DFT results

formula & symmetry & functional & result \\
\hline
CuGa$_{2}$PSe$_{2}$ & I$\bar{4}$m2 & r2SCAN meta-GGA & crystallographic density D$_{x}$ 5.097 g/cm³; average nearest-neighbor distance 2.380 Å; a-axis length 3.898 Å; c-axis lattice parameter 16.80 Å; average of the 4 shortest interatomic distances from the P site 2.365 Å \\
CaCo2Si2 & I4/mmm & r2SCAN meta-GGA & crystallographic density D$_{x}$ 4.81 g/cm³; decomposition energy (negative if stable) -48 meV atom⁻¹; E$_{coh}$ per atom 4.72 eV/atom; electronic density of states at the Fermi level N(E$_{F}$) 0.32 per eV per atom \\
scandium manganese silicide Sc$_{2}$Mn$_{3}$Si & P6$_{3}$/mmc & r2SCAN meta-GGA & crystallographic density D$_{x}$ 4.86 g/cm³; decomposition energy (negative if stable) 39 meV atom⁻¹; E$_{coh}$ per atom 4.11 eV/atom; electronic density of states at the Fermi level N(E$_{F}$) 0.73 per eV per atom \\
MgCr2V2Se8 & Imm2 & r2SCAN meta-GGA & crystallographic density D$_{x}$ 5.05 g/cm³; decomposition energy (negative if stable) 36 meV atom⁻¹; E$_{coh}$ per atom 3.86 eV/atom \\